Quantum ESPRESSO (PBE, equivalent core) run on H3C–Si(NH)–Si–OH surface dimer under +1.5% strain finished: O 1s shift = -0.12 eV, Si 2p shift of the left atom = 0.40 eV